1. Sr2MnZrS5 in Cmc21, no. 36, at 300 K: r²SCAN median v_g (heat carriers, highest-κ direction) 1.5 km/s, median phonon lifetime (heat-carrying modes, κ_max direction) 4.2 ps
2. Rh3IrGe4 (011) in Pm, no. 6, terminated by 2 Ge over RhIr: r²SCAN electron work function 4.63 eV
3. La2CuRhO6 in P-1, no. 2: r2SCAN+U Bader partial charge averaged over La sites 2.17 e, Bader partial charge averaged over Cu sites 1.22 e, Bader partial charge averaged over Rh sites 1.55 e, Bader partial charge averaged over O sites -1.18 e
4. Tl2Zr(AsO4)2 in P-3: r²SCAN electronic band gap at the r2SCAN level without SOC 4.13 eV
5. NaTlSiF6 in P312, no. 149: r²SCAN number of electrons in occupied 2p states per F atom 5.7, DOS-weighted average of E − E_VBM over occupied F 2p states -2.88 eV
6. Mn2CoB2 in Cmmm, no. 65: r²SCAN absorption cross section per particle volume (C_abs/V) for a small sphere immersed in water, 400 to 700 nm 15 μm²/μm³, absorption cross section per particle volume (C_abs/V) for a small sphere immersed in water, 700 to 1350 nm 5.5 μm²/μm³
7. LaZnSi in P-6m2, no. 187: r²SCAN volume per atom 22.6 Å³ per atom
8. Ge2WO6 in P42/mnm, no. 136, temperature: 300: r2SCAN+U (remark: without scattering by spins) lattice thermal conductivity along the most conductive direction at 300 K (BTE, r2SCAN+U) 16.61 W m⁻¹ K⁻¹, directionally averaged isotopically pure lattice thermal conductivity κ_lat at 300 K from the Boltzmann transport equation with r²SCAN+U 16.22 W m⁻¹ K⁻¹, κ_ph,a (300 K, r2SCAN+U BTE) 15.57 W m⁻¹ K⁻¹, b-axis κ_L at 300 K from the phonon BTE with r2SCAN+U 15.57 W m⁻¹ K⁻¹, r²SCAN+U Boltzmann transport lattice thermal conductivity κ_lat along [001] at 300 K 16.61 W m⁻¹ K⁻¹